Calculated properties

compound	symmetry	theory	result
WSe2:Ta ([Ta] = 10^20.65 cm⁻³, growth temperature 1100 °C, anion share 0.5)	-	HSE06 defect energies with mass action	log10 of the hole concentration in cm⁻³ 20.65; common logarithm of the solubility per cubic centimeter 20.99; supersaturation (μ − μ_sat) -0.232 eV
BiPaO4	Pnna	HSE	computed minimum direct band gap 4.86 eV
tetragonal NbRu2O6	P42/mnm	r²SCAN	volume per atom 11.0 Å³ per atom
BaHgO2	R-3m	HSE	computed bandgap energy 3.99 eV